First-principles data

* ZnEuH4 [#62]: r2SCAN shifted to the HSE06 gap refractive index along the a axis at 589 nm 3.01, refractive index along the b axis at 589 nm 3.07, refractive index n in the crystallographic c direction at λ = 589 nm 2.86
* C18H12CoN2S2 [#14]: r2SCAN+rVV10 shifted to the HSE06 gap refractive index at 589 nm in a direction 4° from the a axis 2.18, refractive index along the b axis at 589 nm 2.45, refractive index approximately perpendicular to (001) at a wavelength of 589 nm 2.61